optB88-vdW run on orthorhombic S2Si (Ibam) finished: volume of the unit cell = 289.6 Å³, number of atoms in the cell = 12
HSE06 hybrid DFT run on MnMoTi3V3 (R-3) finished: volume of the unit cell (hexagonal axes, Z = 6) = 692.9 Å³